Calculated properties

r2SCAN+rVV10 with HSE06 band edges predicts that the Fm-3m Au(111)/Fm-3m MnSe(100) interface (remark: this method failed a lab check: a barrier's change between two metals on one substrate) has an electron Schottky barrier of 1.62 eV and a hole Schottky barrier of 0.582 eV.

r2SCAN with HSE06 band edges gives the interface between Ta2C and Ge(001) (remark: this method failed its lab check) an electron Schottky barrier of 0.51 eV and a hole Schottky barrier of 0.14 eV.

r2SCAN with hybrid band edges predicts that the interface between a-Zn0.6Y0.4O1.2 and WS2 monolayer (remark: a learned potential made the glass; this method failed its lab check) has a conduction-edge offset (barrier for electrons) of 1.341 eV and a valence-edge offset (barrier for holes) of 0.764 eV.

r2SCAN with hybrid band edges gives the interface between a-GeO2 and GaN (remark: a learned potential made the glass; this method failed a lab check: barrier for electrons) a conduction-edge offset (barrier for electrons) of 1.081 eV.

r2SCAN+rVV10 with HSE06 band edges predicts that the Fm-3m Pt(100)/Cmcm SnSe(010) interface (remark: this method failed a lab check: a barrier's change between two metals on one substrate) has an electron Schottky barrier of 0.0784 eV and a hole Schottky barrier of 0.411 eV.

r2SCAN with HSE06 band edges gives the interface between Pd2Si and ZnS(001) (remark: this method failed a lab check: a barrier's change between two contacts on one III–V crystal; this method failed a lab check: a barrier's change between two nitrides or other such compounds on Si or Ge) an electron Schottky barrier of 1.83 eV and a hole Schottky barrier of 1.53 eV.

r2SCAN+rVV10 with HSE06 band edges predicts that the Ru(10-10)–α-In2Se3 monolayer (tetrahedral In down) interface (remark: the sheet didn't stay whole; this method failed a lab check: a barrier's change between two contacts, against spectra) has an electron Schottky barrier of 0.334 eV and a hole Schottky barrier of 1.204 eV.

r2SCAN+rVV10 with HSE06 band edges gives monolayer SnS on ZrSiSe (remark: this method failed a lab check: a barrier's change between two contacts, against spectra) an electron Schottky barrier of 1.724 eV and a hole Schottky barrier of 0.413 eV.

r2SCAN with HSE06 band edges predicts that RuSb on ZnO(10-10) (remark: this method failed its lab check) has an electron Schottky barrier of 0.31 eV and a hole Schottky barrier of 2.19 eV.

r2SCAN+rVV10 with HSE06 band edges predicts that the Fm-3m TiN(100)/I4_1/amd HfSiO4(110) interface (remark: this method failed a lab check: a barrier's change between two metals on one substrate) has an electron Schottky barrier of 1.75 eV and a hole Schottky barrier of 5.54 eV.

r2SCAN+rVV10 with HSE06 band edges predicts that the Pm-3n W(111)/P-3m1 SnS2(0001) interface (remark: this method failed a lab check: a barrier's change between two metals on one substrate) has an electron Schottky barrier of 0.54 eV and a hole Schottky barrier of 1.75 eV.

r2SCAN with HSE06 band edges predicts that the interface between PdCu3 and O-terminated diamond(110) (remark: this method failed its lab check) has an electron Schottky barrier of 3.18 eV and a hole Schottky barrier of 2.12 eV.

r2SCAN+rVV10 with HSE06 band edges predicts that the Fm-3m YSb(100)/I4_1/amd HfSiO4(110) interface (remark: this method failed a lab check: a barrier's change between two metals on one substrate) has an electron Schottky barrier of 2.16 eV and a hole Schottky barrier of 5.13 eV.

r2SCAN with HSE06 band edges gives the interface between IrGe and Ge(110) an electron Schottky barrier of 0.696 eV and a hole Schottky barrier of -0.0434 eV.

r2SCAN with HSE06 band edges gives the interface between HfOs and 4H-SiC(000-1) (remark: this method failed its lab check) an electron Schottky barrier of 1.77 eV and a hole Schottky barrier of 1.37 eV.

r2SCAN+rVV10 with HSE06 band edges predicts that the Cmcm YGe(001)/I4mm BaSrTi2O6(100) [perovskite (110)] interface (remark: this method failed a lab check: a barrier's change between two metals on one substrate) has an electron Schottky barrier of 0.06 eV and a hole Schottky barrier of 3.24 eV.

r2SCAN+rVV10 with HSE06 band edges predicts that the Fm-3m Ag(111)/Pnma InSbS3(001) interface (remark: this method failed a lab check: a barrier's change between two metals on one substrate) has an electron Schottky barrier of 0.269 eV and a hole Schottky barrier of 1.88 eV.

r2SCAN+rVV10 with HSE06 band edges gives the P6_3/mmc Re(10-10)/I4/mmm Pr2O2Te(103) interface (remark: this method failed a lab check: a barrier's change between two metals on one substrate; 4f levels left out) an electron Schottky barrier of 0.881 eV and a hole Schottky barrier of 1.37 eV.

r2SCAN+rVV10 with HSE06 band edges predicts that the P6/mmm YSi2(10-10)/Fm-3m NiO(100) interface (remark: this method failed a lab check: a barrier's change between two metals on one substrate) has an electron Schottky barrier of 1.86 eV and a hole Schottky barrier of 2.77 eV.

r2SCAN with HSE06 band edges predicts that LaGe on Si(111) has an electron Schottky barrier of 0.25 eV and a hole Schottky barrier of 0.87 eV.

r2SCAN+rVV10 with HSE06 band edges gives tetragonal zirconia-structured HfO2(101) covered by Ni(001) an electron Schottky barrier of 2.45 eV. As measured, Ni on HfO2 has a Schottky barrier for electrons of 3.4 eV (ALD film on (100) Si, internal photoemission).

r2SCAN+rVV10 with HSE06 band edges predicts that the Cu(110)–α-In2Se3 monolayer (octahedral In down) interface (remark: this method failed a lab check: a barrier's change between two contacts, against spectra) has an electron Schottky barrier of -0.502 eV and a hole Schottky barrier of 2.039 eV.

r2SCAN with HSE06 band edges predicts that the interface between Ag and In2AsP(001) (remark: this method failed a lab check: a barrier's change between two contacts on one III–V crystal; this method failed a lab check: a barrier's change between two nitrides or other such compounds on Si or Ge) has an electron Schottky barrier of -0.03 eV and a hole Schottky barrier of 0.78 eV.

r2SCAN with HSE06 band edges predicts that the interface between Y2Au and GaAs(110) (remark: this method failed its lab check) has an electron Schottky barrier of 0.44 eV and a hole Schottky barrier of 0.79 eV.

r2SCAN+rVV10 with HSE06 band edges gives P6/mmm TaB2(10-11) on P21/c SrBiO3(10-1) (remark: this method failed a lab check: a barrier's change between two metals on one substrate) an electron Schottky barrier of -0.26 eV and a hole Schottky barrier of 1.35 eV.

r2SCAN+rVV10 with HSE06 band edges predicts that the WSi2(110)–ZrSe2 monolayer interface (remark: this method failed a lab check: a barrier's change between two contacts, against spectra) has an electron Schottky barrier of 0.307 eV and a hole Schottky barrier of 0.735 eV.

r2SCAN+rVV10 with HSE06 band edges gives the Cmcm TiSi2(021)/Fm-3m MgO(100) interface (remark: this method failed a lab check: a barrier's change between two metals on one substrate) an electron Schottky barrier of 3.15 eV and a hole Schottky barrier of 3.54 eV.

r2SCAN+rVV10 with HSE06 band edges predicts that the Pm-3n W(110)/F-43m InP(110) interface (remark: this method failed a lab check: a barrier's change between two metals on one substrate) has an electron Schottky barrier of 0.64 eV and a hole Schottky barrier of 0.74 eV.

r2SCAN+rVV10 with HSE06 band edges gives the Fm-3m Ca(100)/P6_3/mmc CaIn2P2(10-12) interface, lattice match 4 (remark: this method failed a lab check: a barrier's change between two metals on one substrate) an electron Schottky barrier of 0.770 eV and a hole Schottky barrier of 0.371 eV.

HSE06 gives Si-site S at the interface of TiSi2(111) (C54 structure) with silicon (001) (1.12×10¹⁴/cm²) (remark: a lone dopant may differ; an idealized interface; the same calculation in r2SCAN failed its lab check) a Φ_Bn of 0.49 eV and a p-type Schottky barrier height of 0.66 eV.

r2SCAN with hybrid band edges gives the interface between a-Al0.9Ho0.1O1.29N0.14 and GaN (remark: a learned potential made the glass; this method failed a lab check: barrier for electrons; 4f levels left out) a conduction-edge offset (barrier for electrons) of 2.44 eV.

r2SCAN+rVV10 with HSE06 band edges gives the Ir(111)–MoSe2 monolayer interface (remark: this method failed a lab check: a barrier's change between two contacts, against spectra) an electron Schottky barrier of 0.918 eV and a hole Schottky barrier of 0.887 eV.